{"compound": "BiLi2O4Sb", "space_group": "Pmma", "method": "HSEsol", "calculated band gap [eV]": 1.05}
{"compound": "rock-salt FLi", "system": "-0.5% biaxial strain in the (111) plane", "method": "PBE", "energy relative to the unstrained cell [meV/atom]": 0.182, "mean in-plane stress, positive in tension [GPa]": -0.676}
{"compound": "Cu2O", "space_group": "Pn-3m", "method": "r2SCAN", "magnetic moment [μB/atom]": 0.00}
{"compound": "S4TiV", "space_group": "P-3m1", "system": "on the lattice of HfVS4", "method": "r2SCAN", "density of states within about 0.4 eV of the Fermi level [states/eV per atom]": 0.397, "spin polarisation near the Fermi level [%]": 73.84, "largest spin moment on one atom [μB]": 1.236}
{"compound": "Ba2O6SnTi", "space_group": "Fm-3m", "method": "r²SCAN0", "calculated band gap [eV]": 5.65}
{"compound": "D022 Al3V", "method": "PET-OMAD-S (machine-learned potential)", "remark": "without LO-TO splitting", "highest zone-center phonon [cm-1]": 380}
{"compound": "BaBr4In2", "space_group": "Pmmn", "method": "r²SCAN+rVV10", "density [g/cm³]": 4.74, "energy above competing phases [meV/atom]": 46, "cohesive energy [eV/atom]": 3.39}
{"compound": "CaRh2Si2", "space_group": "I4/mmm", "method": "r2SCAN", "magnetic moment [μB/atom]": 0.00}
{"compound": "Be3Ni2Rh", "space_group": "P4/mmm", "method": "r2SCAN", "magnetic moment [μB/atom]": 0.00}
{"compound": "AlCoLiNaO4", "space_group": "Cm", "method": "r2SCAN", "remark": "doubtful: it includes the strain energy of another functional's geometry", "formation energy [eV/atom]": -2.22}
{"compound": "BeO3Si", "space_group": "Ibam", "method": "r2SCAN", "density [g/cm³]": 2.69, "energy above competing phases [meV/atom]": 28, "cohesive energy [eV/atom]": 6.38}
{"compound": "CsAs", "space_group": "P-62m", "method": "r²SCAN+rVV10", "formation energy [eV/atom]": -0.47}
{"compound": "Fe", "space_group": "Im-3m", "system": "-0.8% biaxial strain in the (001) plane", "method": "LDA", "density [g/cm³]": 8.964, "mean distance to the nearest neighbour [Å]": 2.378, "shortest distance from Fe to its first shell of neighbours [Å]": 2.378, "longest distance from Fe to its first shell of neighbours [Å]": 2.378, "strain normal to the (001) plane [%]": 0.945, "measured": "unstrained Fe (bcc, Im-3m): density = 7.9 g/cm³ (298 K)"}
{"compound": "CuIr", "space_group": "P4/mmm", "system": "1 + 1 superlattice", "method": "PET-OMAD-S (machine-learned potential)", "bulk modulus [GPa]": 234}
{"compound": "Cu2GaS2Br", "space_group": "I-4m2", "method": "HSE06", "calculated band gap [eV]": 1.67}
{"compound": "Cs2HgO2", "space_group": "I4/mmm", "method": "PBE", "magnetic moment [μB/atom]": 0.00}
{"compound": "Nd2P4Zn3", "space_group": "P63/mmc", "method": "r2SCAN", "remark": "4f moments left out", "magnetic moment [μB/atom]": 0.00}
{"compound": "Ag3O4P", "space_group": "R3c", "method": "r2SCAN", "density [g/cm³]": 6.35, "cohesive energy [eV/atom]": 4.14, "measured": "Ag3O4P (cubic, P-43n): density = 6.37 g/cm³ (298 K)"}
{"compound": "ScAlN2", "space_group": "P-4m2", "system": "+0.75% biaxial strain in the (100) plane", "method": "LDA", "hole mass (harmonic mean over directions) [m_e]": 1.849}
{"compound": "La3Na3S8Sn2", "space_group": "R3m", "method": "r2SCAN", "volume [Å³/atom]": 25.7}
{"compound": "I2O2W", "space_group": "Imm2", "method": "r²SCAN+rVV10", "density [g/cm³]": 6.36, "energy above competing phases [meV/atom]": -27, "cohesive energy [eV/atom]": 4.75, "measured": "I2O2W (phase not stated): density = 6.39 g/cm³"}
{"compound": "WMoN", "space_group": "I-4m2", "method": "vdW-DF-cx", "density of states within about 0.2 eV of the Fermi level [states/eV per atom]": 0.646}
{"compound": "Heusler Co2SnV", "method": "r2SCAN", "magnetic moment [μB/atom]": 0.75, "measured": "saturation moment per atom = 0.302 μB (L2_1 Heusler)"}
{"compound": "Mo2SnV4Zn", "space_group": "Pmmm", "method": "r2SCAN", "density [g/cm³]": 8.02, "cohesive energy [eV/atom]": 4.33, "states at Fermi level [per eV per atom]": 0.918}